{"formula": "Ir2Si3(11-23) surface", "sg": "R-3c, No. 167", "xc": "r²SCAN", "surface energy γ [J/m^2]": 1.21}
{"formula": "NpPt(1 1 0) surface", "sg": "Cmcm, No. 63", "case": "outermost layer Pt, subsurface Np", "xc": "r²SCAN", "surface energy γ [J/m^2]": 1.28}
{"formula": "Mo3TeS5", "sg": "Cmc21", "case": "(203) surface", "xc": "r2SCAN+rVV10", "remark": "may be polar", "surface energy γ [J/m^2]": 1.14}
{"formula": "Gd2CuO4(1 0 3) surface", "sg": "I4/mmm, No. 139", "xc": "r2SCAN+U+rVV10", "remark": "may be polar", "surface energy γ [J/m^2]": 1.52}
{"formula": "stannite Cu2BeSnS4(1 1 1) surface", "xc": "r²SCAN", "remark": "may be polar", "surface energy γ [J/m^2]": 0.54}
{"formula": "Zn4Sb2Te3(5 2 0) surface", "sg": "P2221, No. 17", "xc": "r2SCAN+rVV10", "surface energy γ [J/m^2]": 0.49}
{"formula": "Sr7W4O19(4 0 1) surface", "sg": "C2/m, No. 12", "xc": "r2SCAN+rVV10", "surface energy γ [J/m^2]": 0.94}
{"formula": "FrK2As(1 1 0) surface", "sg": "Fm-3m, No. 225", "case": "5.9 Å thin film", "xc": "r²SCAN", "surface energy γ [J/m^2]": 0.18}
{"formula": "rock-salt MnO(2 1 0) surface", "sg": "Fm-3m, No. 225", "case": "outermost layer MnO, subsurface MnO", "xc": "r2SCAN+U", "surface energy γ [J/m^2]": 1.20}
{"formula": "CeTeCl(1 0 0) surface", "sg": "Pnma, No. 62", "case": "outermost layer Te, subsurface Cl", "xc": "r2SCAN+rVV10", "surface energy γ [J/m^2]": 0.78}
{"formula": "L-SbOF(1 0 1) surface", "case": "outermost layer F, subsurface Sb", "xc": "r2SCAN+rVV10", "surface energy γ [J/m^2]": 0.21}
{"formula": "Cu2SnSe2S(0 0 1) surface", "sg": "Cmc21, No. 36", "xc": "r2SCAN+rVV10", "surface energy γ [J/m^2]": 0.43}
{"formula": "TcP3(0 1 0) surface", "sg": "Pnma, No. 62", "case": "7.7 Å thin film", "xc": "LDA", "remark": "doubtful: it includes the strain energy of another functional's geometry", "surface energy γ [J/m^2]": 1.91}
{"formula": "RbK2LiGe2Si2", "sg": "Pnma", "case": "(001) surface", "xc": "r²SCAN", "surface energy γ [J/m^2]": 0.26}
{"formula": "Ag2SnTe3(1 0 0) surface", "sg": "Cmc21, No. 36", "case": "13.5 Å thin film", "xc": "r²SCAN", "surface energy γ [J/m^2]": 0.16}
{"formula": "GaSbTe", "sg": "Pnma", "case": "(101) surface", "xc": "r2SCAN+rVV10", "surface energy γ [J/m^2]": 0.44}
{"formula": "MnFe4Ga(10-13) surface", "sg": "P3m1, No. 156", "xc": "r²SCAN", "surface energy γ [J/m^2]": 2.09}
{"formula": "FeCrO3", "sg": "R-3", "case": "(0001) surface, ending in Fe over 3 O", "xc": "r2SCAN+U", "surface energy γ [J/m^2]": 1.22}
{"formula": "WSi(2 0 1) surface", "sg": "P213, No. 198", "xc": "r²SCAN", "surface energy γ [J/m^2]": 2.53}
{"formula": "SrIn2As2(20-21) surface", "sg": "P63/mmc, No. 194", "xc": "r2SCAN+rVV10", "surface energy γ [J/m^2]": 0.85}
{"formula": "Zr5NiSb3", "sg": "P63/mcm", "case": "(0001) surface, ending in half a plane of Zr2Ni over Zr3Sb3", "xc": "r²SCAN", "surface energy γ [J/m^2]": 1.42}
{"formula": "Sr3Bi2O(0 1 0) surface", "sg": "Pbam, No. 55", "xc": "r²SCAN", "surface energy γ [J/m^2]": 0.50}
{"formula": "TaNbWSi6(1 1 0) surface", "sg": "Fmm2, No. 42", "case": "8.0 Å thin film", "xc": "PET-OMat-S (machine-learned potential)", "surface energy γ [J/m^2]": 2.16}
{"formula": "Be2Ga2O5(4 1 1) surface", "sg": "Ima2, No. 46", "xc": "PBEsol", "remark": "may be polar", "surface energy γ [J/m^2]": 1.12}